Computed values

At the DFT (r2SCAN) level, Ga<sub>3</sub>Mo<sub>4</sub>Ti<sub>2</sub>C<sub>3</sub> in C2/c shows a formation energy of -0.42 eV per atom.

At the DFT (r2SCAN) level, AlO in I4/mmm shows a formation energy of -2.59 eV per atom.